r2SCAN and r2SCAN+rVV10 predicts that SbBO3 [Cc] has a refractive index for light polarized along z of 1.799, a refractive index for light polarized along the a axis of 1.930 and a nb of 1.947.
DFT-r2SCAN predicts that SrZnOS [Cmc2_1] has a refractive index for light polarized along the a axis of 2.161, a nb of 2.013 and a nc of 2.000.